crystal & space group & case & theory & remark & result \\
\hline
HfTaNb$_4$N$_6$ & P$\bar{6}$m2 & - & r²SCAN+rVV10 & - & density of states within about 0.4 eV of the Fermi level 0.230 states/eV per atom \\
MoPd$_2$Ge$_3$ & Pmc2$_1$ & neutral Mo-on-Ge antisite defect (Mo$_\text{Ge}$) (next to 2 Ge, 1 Mo and 5 Pd), 24-atom cell & GGA-PBEsol & - & density of states within about 0.4 eV of the Fermi level 0.381 states/eV per atom \\
Nb3W6Ta2Mo & Immm & at 4.5 GPa & r²SCAN & - & density of states within about 0.4 eV of the Fermi level 0.555 states/eV per atom \\
Hf$_2$Fe$_2$Ir$_2$TlGa & P$\bar{4}$m2 & - & mTASK & - & density of states within about 0.4 eV of the Fermi level 0.374 states/eV per atom \\
B11 TiAg & P4/nmm & In substituting for Ag, 1 in 16 & vdW-DF2 & - & density of states within about 0.4 eV of the Fermi level 0.751 states/eV per atom \\
AlCoRhNi & Pmmm & - & GGA-PBEsol & - & density of states within about 0.4 eV of the Fermi level 1.289 states/eV per atom; spin polarisation near the Fermi level -40.01 %; highest zone-centre vibration of the computed cell 359.9 cm⁻¹; largest spin moment on one atom 1.423 μB \\
NiSe & P$\bar{3}$m1 & neutral Ni vacancy (V$_\text{Ni}$), 36-atom cell & r²SCAN & - & density of states within about 0.4 eV of the Fermi level 0.843 states/eV per atom \\
Ti$_3$VGe$_4$Si$_4$ & C2 & neutral Ge vacancy (Vac$_\text{Ge}$) (next to 3 Ge, 2 Si, 2 Ti and 3 V), 36-atom cell & HSE & - & density of states within about 0.4 eV of the Fermi level 0.322 states/eV per atom \\
CoRu$_2$Ni$_3$GeSi$_5$ & P4mm & - & GGA-PBEsol & - & density of states within about 0.4 eV of the Fermi level 0.508 states/eV per atom \\
Hf$_2$NbCN$_2$ & I4mm & Hf-site Ti (Ti$_\text{Hf}$) (next to 4 C and 2 N), 1 in 10 & HSE & - & density of states within about 0.4 eV of the Fermi level 0.259 states/eV per atom \\
Zr$_3$TaMo$_8$ & R3m & - & HISS & - & density of states within about 0.4 eV of the Fermi level 0.363 states/eV per atom \\
TiIrPt$_2$ & P4/mmm & - & HSEsol & - & density of states within about 0.4 eV of the Fermi level 0.400 states/eV per atom \\
CaFeNiSi2 & C2 & - & OFR2 & - & density of states within about 0.4 eV of the Fermi level 0.586 states/eV per atom \\
beta-Ti$_3$Au & - & - & HSE & doubtful: the average over energy may be far from the value at the Fermi level itself, and can even change the other way & density of states within about 0.4 eV of the Fermi level 0.620 states/eV per atom \\
Hf$_4$TiSe$_5$Te$_5$ & P3m1 & +1.5% uniaxial strain along [1-100], other dimensions held & rev-vdW-DF2 & - & density of states within about 0.4 eV of the Fermi level 0.332 states/eV per atom; energy relative to the unstrained cell 1.698 meV/atom; uniaxial stress, positive in tension 1.386 GPa \\
Ta$_5$VRhNi & P1 & P1 order with 50% unlike pairs & GGA-PBEsol & - & density of states within about 0.4 eV of the Fermi level 0.938 states/eV per atom; energy relative to the Pmm2 order 4.313 meV/atom \\
TaV4Ni & Cmmm & - & DFT-LDA & - & density of states within about 0.4 eV of the Fermi level 1.197 states/eV per atom \\
TiPd5Si & P4/mmm & neutral Pd vacancy (11-fold site), 28-atom cell & GGA-PBEsol & - & density of states within about 0.4 eV of the Fermi level 0.552 states/eV per atom \\
Ti$_2$VAlC$_2$ & P3m1 & - & DFT-LDA & - & density of states within about 0.4 eV of the Fermi level 0.380 states/eV per atom \\
WCr$_4$Ga & F$\bar{4}$3m & Cr-site Mo (Mo$_\text{Cr}$), 1 in 16 & revTPSS & - & density of states within about 0.4 eV of the Fermi level 0.696 states/eV per atom \\
La$_4$Cu$_3$S$_4$O$_4$ & Fmm2 & - & r²SCAN+D3(BJ) & - & density of states within about 0.4 eV of the Fermi level 0.414 states/eV per atom \\
NbMo3As6 & Cm & neutral Mo vacancy (next to 6 As, 3 Mo and 2 Nb), 30-atom cell & HSE & - & density of states within about 0.4 eV of the Fermi level 0.300 states/eV per atom \\
ordered In$_{0.625}$Ga$_{0.375}$Sb & C2/m & - & r²SCAN & - & density of states within about 0.4 eV of the Fermi level 0.556 states/eV per atom \\
Sn$_2$GeSi$_{11}$ & P1 & Sn-site Ga (Ga$_\text{Sn}$) (next to 2 Si and 2 Sn), 1 in 4 & GGA-PBEsol & - & density of states within about 0.4 eV of the Fermi level 0.065 states/eV per atom \\